DFT results

Formula & Space group & Functional & Result \\
\hline
Sr$_{2}$VO$_{3}$(PO$_{4}$) & Cm & r2SCAN meta-GGA & V quadrupolar coupling constant C$_{Q}$ (absolute value) 4.14 MHz; highest V NQR frequency 0.886 MHz; phosphorus electric field gradient (V$_{zz}$) 4.85 ×10²¹ V/m²; phosphorus electric field gradient (EFG) asymmetry parameter 0.12 \\
MgIn$_{4}$Ga & Pmmm & r2SCAN meta-GGA & Ga quadrupolar coupling constant C$_{Q}$ (absolute value) 8.99 MHz; highest Ga NQR frequency 4.65 MHz \\
monoclinic UNa₂Cs₂Se₄ & C2/m, monoclinic & r²SCAN+rVV10 & Na quadrupolar coupling constant C$_{Q}$ (absolute value) 0.987 MHz; highest Na NQR frequency 0.494 MHz \\
Mg$_{3}$RhIr$_{2}$In$_{3}$ & P$\bar{6}$2m & r2SCAN meta-GGA & In quadrupolar coupling constant C$_{Q}$ (absolute value) 272 MHz; highest In NQR frequency 44.1 MHz \\
C$_{14}$H$_{10}$ClN$_{3}$S & P$\bar{1}$ & r²SCAN+rVV10 & Cl quadrupolar coupling constant C$_{Q}$ (absolute value) 69.8 MHz; highest Cl NQR frequency 35.0 MHz \\
NbHBr6 & P-1 & r²SCAN+rVV10 & H quadrupolar coupling constant C$_{Q}$ (absolute value) 0.036 MHz; highest H NQR frequency 0.029 MHz \\
Mg$_{2}$CoIrGe$_{2}$ & Ibam & r2SCAN meta-GGA & Co quadrupolar coupling constant C$_{Q}$ (absolute value) 22.7 MHz; highest Co NQR frequency 4.65 MHz; germanium electric field gradient (V$_{zz}$) -4.03 ×10²¹ V/m²; Ge quadrupolar coupling constant C$_{Q}$ (absolute value) 19.1 MHz; highest Ge NQR frequency 3.18 MHz \\
K2CuMnCl5 & Cmc21 & r²SCAN+U+rVV10 & Mn quadrupolar coupling constant C$_{Q}$ (absolute value) 18.7 MHz; highest Mn NQR frequency 5.04 MHz \\
BaLaSn$_{3}$ & Cmcm & r2SCAN meta-GGA & La quadrupolar coupling constant C$_{Q}$ (absolute value) 13.1 MHz; highest La NQR frequency 2.78 MHz \\
LiSbP2O7 & P21 & r2SCAN meta-GGA & Sb quadrupolar coupling constant C$_{Q}$ (absolute value) 356 MHz; highest Sb NQR frequency 106 MHz \\
MgRuTeO$_{6}$ & P4$_{2}$nm & r2SCAN meta-GGA & Ru quadrupolar coupling constant C$_{Q}$ (absolute value) 200 MHz; highest Ru NQR frequency 59.9 MHz; tellurium electric field gradient (V$_{zz}$) 4.74 ×10²¹ V/m²; tellurium electric field gradient (EFG) asymmetry parameter 0.64 \\
Mg$_{3}$Rh$_{2}$PdIn$_{3}$ & P$\bar{6}$2m & r2SCAN meta-GGA & In quadrupolar coupling constant C$_{Q}$ (absolute value) 129 MHz; highest In NQR frequency 20.7 MHz \\
Ba6Sb3IBr2 & C2/m & r²SCAN+rVV10 & Br quadrupolar coupling constant C$_{Q}$ (absolute value) 29.4 MHz; highest Br NQR frequency 14.7 MHz \\
TiCuGa & P$\bar{6}$m2 & r2SCAN meta-GGA & Cu quadrupolar coupling constant C$_{Q}$ (absolute value) 12.6 MHz; highest Cu NQR frequency 6.28 MHz; gallium electric field gradient (V$_{zz}$) 8.58 ×10²¹ V/m²; gallium electric field gradient (EFG) asymmetry parameter 0.01; Ga quadrupolar coupling constant C$_{Q}$ (absolute value) 35.5 MHz; highest Ga NQR frequency 17.7 MHz \\
Ta2Cr3Ge & R-3m & r2SCAN meta-GGA & Cr quadrupolar coupling constant C$_{Q}$ (absolute value) 23.0 MHz; highest Cr NQR frequency 12.2 MHz; germanium electric field gradient (V$_{zz}$) -9.23 ×10²¹ V/m²; germanium electric field gradient (EFG) asymmetry parameter 0.00; Ge quadrupolar coupling constant C$_{Q}$ (absolute value) 43.8 MHz; highest Ge NQR frequency 7.29 MHz \\
Rb$_{5}$ErHfMo$_{6}$O$_{24}$ & R$\bar{3}$c & r2SCAN meta-GGA & Mo quadrupolar coupling constant C$_{Q}$ (absolute value) 1.82 MHz; highest Mo NQR frequency 0.540 MHz \\